tetragonal Mg4ZnGa (space group P4/mmm, #123) | r²SCAN | unit-cell volume (6 atoms) 117.6 Å³
triclinic ordered GaAlTe2.5Se0.5 (space group P1, #1) | GGA-PBEsol | unit-cell volume 301.6 Å³ | number of atoms in the cell 10
Al2AsSb (space group P3m1) | GGA-PBEsol | unit-cell volume 103.7 Å³ | number of atoms in the cell 4
monoclinic VClF2 (space group C2/m, #12) | r2SCAN+U+rVV10 | unit-cell volume (Z = 4) 266.9 Å³
hexagonal MoReTe4 (space group P-6m2, #187) | rVV10 | unit-cell volume (6 atoms) 162.1 Å³
monoclinic ScAlN2 (space group C2/m, #12) | DFT-LDA | unit-cell volume 154.1 Å³ | number of formula units Z 4
YNi2B2C (space group I4/mmm) | r²SCAN | unit-cell volume 128.8 Å³ | number of atoms in the cell 12 | volume per atom 10.73 Å³
rhombohedral Mg6HgO7 (space group R-3m, #166) | WC | unit-cell volume (hexagonal axes, 42 atoms) 427.0 Å³
orthorhombic AgCuIn2Se4 (space group Aem2, #39) | GGA-PBEsol | unit-cell volume 845.8 Å³ | number of formula units Z 4
CrSn12 (space group Im-3) | GGA-PBEsol | unit-cell volume (26 atoms) 661.0 Å³ | volume per atom 25.42 Å³
monoclinic CoCu3 (space group C2/m, #12) | MEAM (force field) | unit-cell volume (Z = 2) 94.06 Å³ | volume per atom 11.76 Å³
trigonal Rb2PdC2 (space group P-3m1, #164) | r²SCAN | unit-cell volume (Z = 1) 132.3 Å³
tetragonal TiZn2In (space group P4/mmm, #123) | r²SCAN | unit-cell volume 65.88 Å³ | number of formula units Z 1
monoclinic AuCuS4 (space group P2/c, #13) | HSE | unit-cell volume (Z = 2) 230.5 Å³ | volume per atom 19.21 Å³
fcc indium | PET-OMat-S (machine-learned potential) | unit-cell volume (4 atoms) 110.1 Å³
cubic perovskite SrNbO3 | DFT-LDA | unit-cell volume (5 atoms) 63.77 Å³ | volume per atom 12.75 Å³
tetragonal DyNbS4 (space group I-4m2, #119) | GGA-PBEsol | unit-cell volume 282.2 Å³ | number of formula units Z 2
tetragonal CaTiMnP2 (space group I-4m2, #119) | r²SCAN (remark: doubtful: it relaxed to a cell whose proportions differ from the given one's by over 8%) | unit-cell volume (Z = 2) 184.3 Å³
monoclinic Ta4Nb2O15 (space group Cm, #8) | MACE-MPA-0 (machine-learned potential) | unit-cell volume (42 atoms) 561.5 Å³
monoclinic Mg3Al2SiO8 (space group Cm, #8) | HSE | unit-cell volume (28 atoms) 277.0 Å³ | volume per atom 9.891 Å³
monoclinic Tl2Hg3S4 (space group C2/c, #15) | optB86b-vdW | unit-cell volume 933.5 Å³ | number of formula units Z 4
InB3N3P (space group R3m) | PET-OMat-S (machine-learned potential) | unit-cell volume (hexagonal axes) 233.4 Å³ | number of atoms in the cell 24
tetragonal RhAl7 (space group P4/mmm, #123) | vdW-DF | unit-cell volume 128.4 Å³ | number of formula units Z 1
La3Pd3Ge8 (space group C2/m) | r²SCAN | unit-cell volume (Z = 2) 588.3 Å³
MgBe2Al(PO4)3 (space group C2) | HSE | unit-cell volume 454.5 Å³ | number of formula units Z 2
orthorhombic CdAs2 (cadmium diarsenide) (space group Pna2_1, #33) | r2SCAN+D4 | unit-cell volume (Z = 4) 325.3 Å³ | volume per atom 27.11 Å³
stannite copper zinc germanium selenide | SevenNet-l3i5 (machine-learned potential) | unit-cell volume (16 atoms) 360.5 Å³ | volume per atom 22.53 Å³
cubic YbB6 (ytterbium hexaboride) (space group Pm-3m, #221) | PBE0 | unit-cell volume 70.56 Å³ | number of atoms in the cell 7 | volume per atom 10.08 Å³
WZ indium phosphide | MACE-MPA-0 (machine-learned potential) | unit-cell volume (4 atoms) 106.7 Å³
cubic ZrMnCoSn (space group F-43m, #216) | BEEF-vdW | unit-cell volume 248.5 Å³ | number of atoms in the cell 16
Cu (space group Fm-3m) | DFT-LDA | unit-cell volume 43.75 Å³ | number of atoms in the cell 4
trigonal Li3AcP2 (space group P-3m1, #164) | r2SCAN+D3(BJ)-ATM | unit-cell volume (6 atoms) 112.6 Å³